DFT results

compound & space group & functional & result \\
\hline
InGa5Sn4 & P4/mmm & DFT-r2SCAN & nearest neighbours (Ga–Sn) 3.08 Å; nearest neighbours (In–Ga) 3.14 Å \\
SrTiRuP2 & I-4m2 & DFT-r2SCAN & nearest neighbours (Ru–P) 2.43 Å; nearest neighbours (Ti–P) 2.43 Å; nearest neighbours (Sr–P) 3.24 Å \\
C12H17NO4 & C2/c & r2SCAN+rVV10 & nearest neighbours (C–H) 1.08 Å; nearest neighbours (H–O) 1.21 Å; nearest neighbours (C–O) 1.24 Å; nearest neighbours (C–C) 1.39 Å; nearest neighbours (C–N) 1.49 Å \\
LaSbTe & Pnma & r2SCAN+rVV10 & nearest neighbours (Sb–Sb) 2.95 Å; nearest neighbours (La–Te) 3.24 Å \\